Computed values

| crystal | symmetry | theory | magnetization M [μ_B/atom] |
|---|---|---|---|
| orthorhombic ScCdSn intermetallic | Cmmm, orthorhombic | r²SCAN+rVV10 | 0.00 |
| KEuSiS4 | P21 | BLYP | 0.86 |